First-principles data

Crystal; Symmetry; Method; Result
Sr4Nb2O9; #176; r2SCAN meta-GGA; "volume of the conventional unit cell 470.4 Å³; number of atoms in the cell 30"
NiPdTe; #62; r2SCAN meta-GGA; "unit cell volume (12 atoms) 201.2 Å³; volume per atom 16.77 Å³"
thallium(I) nitrite; #38; r2SCAN meta-GGA; "unit cell volume 135.0 Å³; number of atoms in the cell 8"
LiAlGe; #129; r2SCAN meta-GGA; unit cell volume (Z = 2) 109.4 Å³
SrMgCu2Hg2; #164; HSE12s; unit cell volume (Z = 1) 134.9 Å³
KLiSe; #129; r2SCAN+rVV10; "unit-cell volume 143.5 Å³; number of atoms in the cell 6"
WMoN; #160; DFT (PBEsol); "volume of the unit cell (hexagonal axes, 9 atoms) 106.4 Å³; volume per atom 11.82 Å³"
C16H4F6P2Te2; #2; HSE06+D3; "volume of the unit cell 414.6 Å³; number of formula units Z 1; volume per atom 13.82 Å³"
TiNbS; #129; r2SCAN meta-GGA; unit cell volume (6 atoms) 103.1 Å³
FeCo2Ge; P4/mmm; HSE06 hybrid DFT; unit cell volume (Z = 1) 47.23 Å³
Ni3Te4; #12; r2SCAN meta-GGA; "cell volume 285.3 Å³; number of atoms in the cell 14"
bcc niobium metal; -; GFN1-xTB (tight binding); "volume of the unit cell 38.10 Å³; number of atoms in the cell 2"